Compound  Symmetry  Case  Functional  Remark  Result
C14H10CuI2O5  #2  -  r2SCAN+rVV10  -  mean Bader basin volume (Cu) 9.2 Å³; mean Bader basin volume (H) 5.5 Å³; mean Bader basin volume (C) 10.4 Å³; mean Bader basin volume (O) 15.1 Å³; mean Bader basin volume (I) 45.1 Å³
IrTi2Hf  #71  -  r2SCAN  metallic, and in good metals electrons carry most of the heat  bulk over shear modulus 2.20; longitudinal sound speed 4.71 km/s; transverse sound speed 2.51 km/s; mean sound speed 2.80 km/s; Debye temperature 324 K; minimum lattice thermal conductivity 0.81 W/(m K)
Rb2KUBr6  C2/m  -  HSE06  -  calculated least direct gap 2.87 eV
IrOs2Re4  #11  -  r2SCAN  -  volume 14 Å³ per atom
CrIrSbO6  P42nm  -  HSE06  -  calculated band gap 1.6 eV
Ba2CdBr6  P21/c  -  r2SCAN+rVV10  -  field gradient Vzz (Ba) 3.56 ×10²¹ V/m²; field gradient's asymmetry (Ba) 0.94; quadrupole coupling size (Ba) 20.3 MHz; highest NQR line (Ba) 11.6 MHz; field gradient Vzz (Cd) 4.78 ×10²¹ V/m²; field gradient's asymmetry (Cd) 1
Zn2MgLa2  #65  -  r2SCAN  -  bulk modulus 38 GPa
H5O9KS2  #14  -  r2SCAN  -  formation energy -1.4 eV per atom
GaCoBa  #11  -  r2SCAN+rVV10  -  calculated band gap 0.0 eV
Ti2Hf2N4SO  #38  -  WC  doubtful: it includes the strain energy of another functional's geometry  formation energy -1.7 eV per atom
(VO)2P2O7  Pbcn  -  r2SCAN+U  -  gap slope with pressure -36.1 meV/GPa; calculated gap slope with log volume 2.28 eV; calculated least direct gap slope with log volume 2.24 eV; log moment slope with log volume 0.26; hydrostatic bulk modulus 63.2 GPa
IrLiRbCl6  #149  -  HSE06  -  calculated band gap 1.3 eV
Pb4Au3Th3  #220  -  r2SCAN  -  volume 27 Å³ per atom
Al4In2N3P3  #1  zinc-for-indium substitution (ZnIn) (site 1 of 2), sublattice concentration 1/4  HSE06  -  substitution energy -1.2 eV
RuCaO4  #141  at 300 kelvin  r2SCAN  -  lattice thermal conductivity 2.8 W/(m K); isotopically pure lattice thermal conductivity 2.8 W/(m K); lattice thermal conductivity in 100 nm grains 2.3 W/(m K); lattice thermal diffusivity 1.3 mm²/s; isochoric heat capacity 2.22 MJ/(m³ K); heat capacity weighted anharmonic linewidth percent of frequency 5.6
CrCuFr2S4  #70  -  r2SCAN+rVV10  -  quadrupole coupling size (S) 8.68 MHz; highest NQR line (S) 4.37 MHz
PaBiS4  #10  -  r2SCAN+rVV10  -  field gradient Vzz (Bi) 9.87 ×10²¹ V/m²; field gradient's asymmetry (Bi) 0.03; quadrupole coupling size (Bi) 101 MHz; highest NQR line (Bi) 16.8 MHz; field gradient Vzz (Pa) 25.6 ×10²¹ V/m²; field gradient's asymmetry (Pa) 0.11
Al4GeO8  #12  germanium-on-aluminum antisite defect (GeAl), 4i position, fractional coordinates 0.24, 0, 0.64  r2SCAN with HSE06 band edges  -  zero phonon line (hole capture at charge -1) 4.86 eV; relaxation energy (hole capture at charge -1) 1.44 eV; mean phonon energy (hole capture at charge -1) 74 meV; lower bound on the Huang Rhys factor (hole capture at charge -1) 19.5; classical barrier to nonradiative capture (hole capture at charge -1) 2.04 eV; emission peak if radiative (hole capture at charge -1) 3.42 eV
chalcopyrite BeGeN2  -  interstitial germanium (Ge_i)  HSE06  -  transition level above valence band (+3/+2) 3.06 eV; transition level below conduction band (+3/+2) 1.40 eV; transition level above valence band (+2/0) 3.30 eV; transition level below conduction band (+2/0) 1.16 eV
Cu2Se3  #43  -  r2SCAN  -  interband ε2 (3 eV) 11; interband ε2 (5 eV) 5.7
C5H9Cl2O3V  #15  -  r2SCAN+rVV10  -  electrons per atom (filled shells, V 3d) 3.1; band centre from the valence band top (filled shells, V 3d) -3.16 eV; electrons per atom (filled shells, H 1s) 0.7; band centre from the valence band top (filled shells, H 1s) -4.45 eV; electrons per atom (filled shells, C 2p) 2.9; band centre from the valence band top (filled shells, C 2p) -4.13 eV
Al4Ga5Ag  #12  -  r2SCAN  -  shear modulus 20.4 GPa; Young's modulus 55.4 GPa; Poisson ratio 0.35; density 5.15 g/cm³; hydrostatic bulk modulus 62.2 GPa; universal anisotropy index 0.89
Ir2RhB2  #11  -  r2SCAN  -  formation energy -0.2 eV per atom
OsKO3  #148  -  r2SCAN  -  shear modulus 31 GPa; Young's modulus 84 GPa
Ga3In2BP6  #25  -  r2SCAN  -  density 4.316 g/cm³; mean distance to the nearest neighbour 2.340 Å; lattice constant a 3.819 Å; lattice constant b 3.820 Å; lattice constant c 16.76 Å; mean distance from the P site to its 4 nearest neighbours 2.371 Å
WZnN2  #186  inner-shell 1s electrons of N atoms, reference: TiN, in space group 225  r2SCAN  -  binding energy from the Fermi level 397.72 eV; binding energy shift 0.55 eV; initial state part of the shift 0.30 eV; screening part of the shift 0.25 eV
Ho2O6S  #15  -  r2SCAN  -  mean Bader basin volume (Ho) 13.0 Å³; mean Bader basin volume (S) 3.2 Å³; mean Bader basin volume (O) 12.4 Å³
thorium mononitride (111) [Fm-3m] deposited on Co2Al9(101) [P21/c]  -  -  r2SCAN+rVV10  -  work of separation 3.13 J/m²; shortest distance across 2.31 Å
Be2CdO3  #15  -  r2SCAN  -  magnetic moment 0.0 μB per atom
MnBaO2I  #63  -  r2SCAN+U+rVV10  -  volume 24 Å³ per atom
AlPtSc  #194  -  r2SCAN  -  density 8.65 g/cm³; energy above competing phases 73 meV/atom; cohesive energy 5.59 eV/atom; states at Fermi level 0.39 per eV per atom
ZnTi2ScN  #123  -  r2SCAN  -  colour CIELAB (L*) 76; colour CIELAB (a*) -2; colour CIELAB (b*) -1; colour CIELAB (C*) 2